Calculated properties

Calculations on a Ge–Zn defect pair (Ge_Al–Zn_Al) in α-Al2O3 (#167) with HSE (remark: some electrons of Ge_Al–Zn_Al(-4) may be the host's own; Ge_Al–Zn_Al(-4) may not be converged; shallow levels aren't counted) yield a q_min (most negative stable charge) of -4 e.

Calculations on a Sn–vacancy defect pair (Sn_In–Va_In) in monoclinic ZnGaInO4 (#10) (ordered arrangement of the alloy atoms) with HSE (remark: shallow levels aren't counted) yield a q_min (most negative stable charge) of -2 e.

Calculations on a W–Y defect pair (W_Hf–Y_Zr) in ordered Hf0.5Zr0.5O2 (#7) (ordered arrangement of the alloy atoms) with HSE (remark: some electrons of W_Hf–Y_Zr(-7) may be the host's own; W_Hf–Y_Zr(-7) may not be converged; shallow levels aren't counted) yield a q_min (most negative stable charge) of -7 e.

With HSE, we obtain for a S–N defect pair (S_O–N_i) in monoclinic HfO2 (#14) (remark: S_O–N_i(-3) may not be converged; S_O–N_i can rearrange into a lower defect; a level of S_O–N_i may be missing; shallow levels aren't counted) a q_min (most negative stable charge) of -3 e.

Calculations on substitutional Y on the Ca site (Y_Ca) in fluorite CaF2 with HSE (remark: the host may rearrange around Y_Ca(-1); shallow levels aren't counted) yield a q_min (most negative stable charge) of -1 e.

With HSE, we obtain for a P–Ti defect pair (P_S–Ti_Mo) in molybdenite (MoS2) (#194) (remark: P_S–Ti_Mo(-3) may not be converged; shallow levels aren't counted) a q_min (most negative stable charge) of -3 e.

With HSE, we obtain for a Si–Si defect pair (Si_La–Si_La) in A-La2O3 (remark: the host may rearrange around Si_La–Si_La(-2); shallow levels aren't counted) a q_min (most negative stable charge) of -2 e.

With HSE, we obtain for a vacancy of Zn next to interstitial H in zinc-blende ZnS (F-43m) (remark: shallow levels aren't counted) a q_min (most negative stable charge) of -1 e.